Computed values

Q: What does r²SCAN give for CuAuCdO (P4/nmm, no. 129)?
A: The unit cell volume (Z = 20) is 1111 Å³ and the volume per atom is 13.89 Å³.

Task: estimate the PBEsol result for YLaAl2Si2 (P-3m1, no. 164).
Answer: unit cell volume 125.4 Å³, number of atoms in the cell 6 and volume per atom 20.90 Å³

Q: What does PBEsol give for OsNi6Cu (P4/mmm, no. 123)?
A: The unit cell volume is 87.22 Å³ and the number of formula units Z is 1.

Q: What does PBE give for CrNb3N4 (Pm-3m, no. 221)?
A: The unit cell volume (8 atoms) is 83.60 Å³.

Q: What does r²SCAN give for AgTaO3 (silver tantalate) (R-3c, no. 167)?
A: The unit cell volume (hexagonal axes, Z = 6) is 364.6 Å³.

Task: estimate the r²SCAN result for Li2Ag3Zn2AlF12 (I41/a).
Answer: unit cell volume 2002 Å³ and number of formula units Z 8

Task: estimate the r²SCAN result for BaPd2Zn2 (Fddd, no. 70).
Answer: unit cell volume 896.4 Å³ and number of atoms in the cell 40

Task: estimate the r²SCAN result for ScGaO3 (Pna21, no. 33).
Answer: unit cell volume 452.4 Å³ and number of atoms in the cell 40

Task: estimate the PBE result for BC8N (R3m).
Answer: unit cell volume (hexagonal axes) 173.1 Å³, number of atoms in the cell 30 and volume per atom 5.770 Å³

Task: estimate the PET-OMat-S (machine-learned potential) result for In2Al2PSbAs2 (Pm, no. 6).
Answer: unit cell volume 217.1 Å³ and number of atoms in the cell 8

Q: What does SevenNet-l3i5 (machine-learned potential) give for RbMn2Cr3S8 (Cm, no. 8)?
A: The unit cell volume is 530.2 Å³ and the number of atoms in the cell is 28.

Task: estimate the PET-MAD-S 1.6 (machine-learned potential) result for ordered Ta0.5Nb0.5P (Pmm2, no. 25).
Answer: unit cell volume 63.43 Å³, number of atoms in the cell 4 and volume per atom 15.86 Å³

Q: What does r²SCAN+D3(BJ) give for W2MoS6 (Cm, no. 8)?
A: The unit cell volume (18 atoms) is 322.7 Å³.

Q: What does HSE06 give for Nb5RuSi2 (P-4m2)?
A: The unit cell volume (8 atoms) is 125.4 Å³.

Task: estimate the SevenNet-0 (machine-learned potential) result for Cs2PbCdBr6 (P4/mmm, no. 123).
Answer: unit cell volume (10 atoms) 395.5 Å³

Q: What does r²SCAN give for BaSrAl4S8 (C222, no. 21)?
A: The unit cell volume is 692.1 Å³ and the number of formula units Z is 2.

Task: estimate the r²SCAN+rVV10 result for NaAlBrCl3 (Cm, no. 8).
Answer: unit cell volume 322.4 Å³, number of formula units Z 2 and volume per atom 26.87 Å³

Q: What does optB88-vdW give for Sc6Te3S2 (C2, no. 5)?
A: The unit cell volume is 518.6 Å³ and the number of atoms in the cell is 22.

Q: What does r²SCAN+D3(BJ) give for potassium zinc fluoride fluoroperovskite?
A: The unit cell volume (5 atoms) is 65.49 Å³.

Q: What does r²SCAN give for Be2GeSiN4 (I-4)?
A: The unit cell volume (16 atoms) is 140.0 Å³.

Q: What does CHGNet 0.3.0+D3(BJ) (machine-learned potential) give for B3 aluminum phosphide?
A: The unit cell volume (8 atoms) is 161.4 Å³.

Q: What does PBEsol give for Sr2LaFeO6 (Fm-3m, no. 225) (remark: not the ground state)?
A: The unit cell volume is 556.8 Å³ and the number of formula units Z is 4.

Q: What does r²SCAN give for LiCuP2N4 (I-4, no. 82)?
A: The unit cell volume (Z = 2) is 150.4 Å³.

Q: What does r²SCAN give for GdMg4Pd3Ag2 (P2/m, no. 10)?
A: The unit cell volume is 359.4 Å³ and the number of atoms in the cell is 20.

Task: estimate the r²SCAN result for Ba2Hg2PBiO (Cm, no. 8) (remark: doubtful: the cells may differ in a second way, such as a distortion that only some of them made, so their differences needn't come from the stated change).
Answer: unit cell volume 413.8 Å³, number of atoms in the cell 14 and volume per atom 29.56 Å³

Task: estimate the r²SCAN result for Pa3O (Immm).
Answer: unit cell volume 166.4 Å³ and number of atoms in the cell 8

Task: estimate the PET-OMAD-S+D3(BJ) (machine-learned potential) result for Ti4IrRh3As4 (P-43m, no. 215).
Answer: unit cell volume 193.4 Å³ and number of formula units Z 1

Task: estimate the GFN1-xTB (tight binding) result for AlAs (aluminum arsenide).
Answer: unit cell volume (8 atoms) 173.7 Å³

Task: estimate the r²SCAN result for RhB8 (P-3m1, no. 164).
Answer: unit cell volume (27 atoms) 203.6 Å³

Task: estimate the GFN1-xTB (tight binding) result for In4P3N (P-43m, no. 215).
Answer: unit cell volume 193.8 Å³, number of formula units Z 1 and volume per atom 24.23 Å³

Task: estimate the PET-OMat-S (machine-learned potential) result for L12 ScAl3 (Pm-3m).
Answer: unit cell volume (Z = 1) 69.18 Å³

Q: What does PBEsol give for In2GaN2As (P3m1)?
A: The unit cell volume is 105.8 Å³ and the number of atoms in the cell is 6.